ZnBeSe₂ (I4̄2d) by HSE06 => scattering efficiency of the strongest Raman line above 50 cm⁻¹ in HSE06 186.9 10⁻⁹ per cm and steradian, scattering efficiency of all the Raman lines above 50 cm⁻¹, longitudinal ones aside, in HSE06 486.5 10⁻⁹ per cm and steradian, share of the strongest Raman line in the spectrum's area, in HSE06 38 %, highest vibration at Γ, without the longitudinal shift, in HSE06 520 cm⁻¹